Simulation summary

formula  symmetry  method  Cp at 300 K (MLIP) [J/(mol K)]
Ca9Sn3Si4O16I8  P1  a learned potential, quasi-harmonic to first order, at constant pressure, on a structure that the potential relaxed and DFT didn't  816
MgScAlO4  R3m  a learned potential, quasi-harmonic to first order, at constant pressure, without any electrons' part, on a structure that the potential relaxed and DFT didn't  122.5